{"formula": "tetragonal magnesium tin nitride", "sg": "I4̄2d", "case": "nitrogen-on-tin antisite defect (NSn), in equilibrium with the host's decomposition products", "xc": "r2SCAN with HSE06 band edges", "E_form at the VBM (q = +1) [eV]": 5.54, "E_form at the VBM (q = 0) [eV]": 7.55, "E_form at the VBM (q = -1) [eV]": 10.06}
{"formula": "orthorhombic scandium orthovanadate", "sg": "Cmcm", "case": "nitrogen incorporated on the oxygen sublattice (N_O), Wyckoff site 8g, x = 0.24, y = 0.98, z = 0.25, growth conditions minimizing the defect's E_form", "xc": "r2SCAN with HSE06 band edges", "E_form at the VBM (q = +1) [eV]": 2.59, "E_form at the VBM (q = 0) [eV]": 3.80, "E_form at the VBM (q = -1) [eV]": 5.99}
{"formula": "rhombohedral CsTmS₂", "sg": "R3̄m", "case": "hydrogen interstitial (Hᵢ), optimal growth conditions for forming the defect", "xc": "r2SCAN+rVV10 with HSE06 band edges", "E_form at the VBM (q = +1) [eV]": 0.09, "E_form at the VBM (q = -1) [eV]": 4.07}
{"formula": "cubic yttrium(III) oxide", "case": "palladium interstitial (Pdᵢ), optimal growth conditions for forming the defect", "xc": "r2SCAN with HSE06 band edges", "remark": "further charges may be stable", "E_form at the VBM (q = +4) [eV]": -3.23, "E_form at the VBM (q = +3) [eV]": -2.43, "E_form at the VBM (q = +2) [eV]": -1.14, "E_form at the VBM (q = +1) [eV]": 0.90, "E_form at the VBM (q = 0) [eV]": 3.77, "E_form at the VBM (q = -1) [eV]": 9.04}
{"formula": "monoclinic LaBi₃Te₆", "sg": "P2₁/m", "case": "nitrogen incorporated on the tellurium sublattice (NTe), 2e site, x = 0.97, y = 0.25, z = 0.11, in the growth limit that most favours the defect", "xc": "r2SCAN+rVV10 with HSE06 band edges", "E_form at the VBM (q = +1) [eV]": 3.32, "E_form at the VBM (q = 0) [eV]": 2.84, "E_form at the VBM (q = -1) [eV]": 2.85}
{"formula": "rhombohedral thorium nitride fluoride", "sg": "R3̄m", "case": "native nitrogen interstitial (Nᵢ), optimal growth conditions for forming the defect", "xc": "r2SCAN with HSE06 band edges", "E_form at the VBM (q = +1) [eV]": 2.38, "E_form at the VBM (q = 0) [eV]": 3.31, "E_form at the VBM (q = -1) [eV]": 4.32}
{"formula": "tetragonal SrCa₂BiN", "sg": "P4/mmm", "case": "lanthanum incorporated on the calcium sublattice (LaCa), optimal growth conditions for forming the defect", "xc": "r2SCAN+rVV10 with HSE06 band edges", "E_form at the VBM (q = +1) [eV]": -0.58, "E_form at the VBM (q = 0) [eV]": 0.24}
{"formula": "orthorhombic Mg₂VN₃", "sg": "Cmc2₁", "case": "native magnesium interstitial (Mgᵢ), optimal growth conditions for forming the defect", "xc": "r2SCAN with HSE06 band edges", "remark": "further charges may be stable", "E_form at the VBM (q = +2) [eV]": -1.89, "E_form at the VBM (q = +1) [eV]": 0.21}
{"formula": "monoclinic Bi₁₄Mo₅O₃₆", "sg": "C2", "case": "tin incorporated on the bismuth sublattice (SnBi), 4c site at fractional coordinates (0.24, 0.0, 0.81), growth optimized for forming this defect", "xc": "r2SCAN with HSE06 band edges", "E_form at the VBM (q = 0) [eV]": 1.85, "E_form at the VBM (q = -1) [eV]": 3.49}
{"formula": "monoclinic AgAuO₂", "sg": "P2₁/c", "case": "nickel incorporated on the silver sublattice (NiAg), in equilibrium with the host's decomposition products", "xc": "r2SCAN with HSE06 band edges", "E_form at the VBM (q = +1) [eV]": 1.39, "E_form at the VBM (q = 0) [eV]": 2.36, "E_form at the VBM (q = -1) [eV]": 4.45}
{"formula": "monoclinic palladium diphosphide", "sg": "C2/c", "case": "nitrogen incorporated on the phosphorus sublattice (NP), optimal growth conditions for forming the defect", "xc": "r2SCAN with HSE06 band edges", "E_form at the VBM (q = 0) [eV]": 2.14}
{"formula": "Hg2Ge2AsP3", "sg": "C2", "case": "Ge on Hg's site, in the growth that favours it most", "xc": "r2SCAN with HSE06 band edges", "E_form at the VBM (q = +2) [eV]": 0.07, "E_form at the VBM (q = +1) [eV]": 0.55, "E_form at the VBM (q = 0) [eV]": 1.04}